DFT results

Task: estimate the r2SCAN result for Pt3NiLa2Si4 (space group #115).
Answer: R(450 nm) 40 %, R(550 nm) 43 %, R(633 nm) 47 % and R(650 nm) 47 %

Q: What does r2SCAN give for V3Ta2Ge (space group #194)?
A: The R(450 nm) is 55 %, the R(550 nm) is 56 %, the R(633 nm) is 61 % and the R(650 nm) is 61 %.